Simulation summary

According to WC, cubic CsH [Pm$\bar{3}$m] has an electron effective mass m* of 0.38 m_e.
At the r2SCAN+rVV10 level, triclinic C$_{22}$H$_{8}$F$_{14}$N$_{2}$O$_{4}$ [P$\bar{1}$] shows an electron effective mass m* of 3.70 m_e.
According to r2SCAN+rVV10, monoclinic K$_{2}$NaGaBr$_{4}$ [P2/m] has an electron effective mass m* of 0.65 m_e.
According to PBEsol, orthorhombic Ca$_{2}$GeS$_{4}$ [Fddd] has an electron effective mass m* of 0.56 m_e.
At the HSE06 level, Al2NP [Pmn21] (remark: doubtful) shows an electron effective mass m* of 0.29 m_e.
According to r2SCAN+U, Mn2SnF6 [C2/m] has an electron effective mass m* of 1.20 m_e.
According to LDA, trigonal SrZrWO$_{6}$ [P312] has an electron effective mass m* of 1.90 m_e.
At the r2SCAN+rVV10 level, rhombohedral HgAsP [R3m] shows an electron effective mass m* of 0.23 m_e.